At the r²SCAN level, TbNi4Au (F-43m) shows a unit cell volume of 331.9 Å³, a number of formula units Z of 4 and a volume per atom of 13.83 Å³.
At the r2SCAN+U level, MnNb$_{3}$O$_{6}$ (C2/m) shows a unit cell volume of 472.8 Å³, a number of formula units Z of 4 and a volume per atom of 11.82 Å³.
According to GGA-PBEsol, Ba$_{2}$Ru$_{2}$O$_{7}$ (Fd$\bar{3}$m) has a unit cell volume (88 atoms) of 1204 Å³.
At the DFT-LDA level, HfSSe (P3m1) shows a unit cell volume of 65.70 Å³ and a number of formula units Z of 1.
At the r²SCAN level, rubidium lithium molybdate (I$\bar{4}$) shows a unit cell volume (14 atoms) of 258.9 Å³.
According to r²SCAN, BaInP (P4/nmm) has a unit cell volume of 200.4 Å³ and a number of atoms in the cell of 6.
At the r2SCAN+SOC level, LaAu$_{2}$GaSn (P4/nmm) shows a unit cell volume of 224.0 Å³ and a number of formula units Z of 2.
According to GGA-PBEsol, Au3Mg (Pm-3m) has a unit cell volume (Z = 1) of 67.64 Å³ and a volume per atom of 16.91 Å³.
At the PBE+U level, Sr$_{2}$YFe$_{3}$O$_{8}$ (P4/mmm) shows a unit cell volume of 179.9 Å³ and a number of atoms in the cell of 14.
According to r2SCAN+rVV10, ZrGeTe$_{3}$Se (Pnma) has a unit cell volume (Z = 4) of 732.0 Å³.
According to BLYP, SrScAgSSe$_{2}$ (Cmcm) has a unit cell volume (24 atoms) of 602.3 Å³ and a volume per atom of 25.10 Å³.
At the SevenNet-l3i5 (machine-learned potential) level, HfZr$_{2}$Al (P4/mmm) shows a unit cell volume (4 atoms) of 83.55 Å³.
At the r²SCAN level, NiZnGa (Imma) shows a unit cell volume of 177.0 Å³ and a number of atoms in the cell of 12.
At the SevenNet-l3i5+D3(BJ) (machine-learned potential) level, InGe$_{2}$NbO$_{8}$ (I$\bar{4}$m2) shows a unit cell volume of 281.5 Å³ and a number of formula units Z of 2.
At the r²SCAN level, CuAuSe$_{4}$ (P2/c) shows a unit cell volume of 265.0 Å³ and a number of formula units Z of 2.
According to r2SCAN+rVV10, ε-Au$_{3}$In has a unit cell volume (8 atoms) of 144.5 Å³.
According to LAK, BaHSeI (P6$_{3}$mc) has a unit cell volume (8 atoms) of 293.0 Å³.
According to MACE-MPA-0 (machine-learned potential), Hg$_{2}$Cu$_{3}$ (C2/m) has a unit cell volume (10 atoms) of 160.9 Å³.
At the r²SCAN level, Sc$_{2}$Ir$_{2}$B (P2/m) shows a unit cell volume of 1169 Å³ and a number of formula units Z of 16.
At the r2SCAN+U level, NaYCu2O4 (I4/mmm) shows a unit cell volume (16 atoms) of 178.2 Å³.
According to r2SCAN+U, Be$_{2}$CrO$_{3}$ (P4$_{2}$/mmc) has a unit cell volume of 99.48 Å³ and a number of formula units Z of 2.
At the HSE12s level, EuSi2 (I4/mmm) shows a unit cell volume of 163.2 Å³ and a number of atoms in the cell of 6.
According to DFT-LDA, Ba$_{2}$SrAlO (P4/mmm) has a unit cell volume (5 atoms) of 144.0 Å³.
According to r²SCAN, CuGeSiP$_{3}$ (Cm) has a unit cell volume of 221.6 Å³ and a number of formula units Z of 2.
According to HSEsol, HfZrRu$_{2}$Sb$_{2}$ (P$\bar{4}$m2) has a unit cell volume (6 atoms) of 120.9 Å³ and a volume per atom of 20.15 Å³.
At the r²SCAN level, Pb$_{2}$SnTiO$_{6}$ (P4/mmm) shows a unit cell volume of 129.3 Å³ and a number of atoms in the cell of 10.
At the r2SCAN+rVV10 level, TlUH2Cl8 (P-1) shows a unit cell volume of 332.0 Å³ and a number of atoms in the cell of 12.
At the GFN1-xTB (tight binding) level, WC-type zirconium monosulfide shows a unit cell volume of 39.85 Å³ and a number of formula units Z of 1.
At the MACE-MPA-0 (machine-learned potential) level, In2GaSc2Sb5 (Imm2) shows a unit cell volume (20 atoms) of 696.0 Å³.
According to GFN1-xTB (tight binding), ScB$_{5}$P$_{6}$ (Amm2) has a unit cell volume of 368.6 Å³ and a number of formula units Z of 2.
According to DFT-LDA, Ga$_{2}$Al$_{3}$As$_{5}$ (Imm2) has a unit cell volume (20 atoms) of 447.3 Å³.
At the HSE06+D3 level, Cu$_{2}$Ga$_{2}$Te$_{3}$Se (C2) shows a unit cell volume of 398.4 Å³, a number of atoms in the cell of 16 and a volume per atom of 24.90 Å³.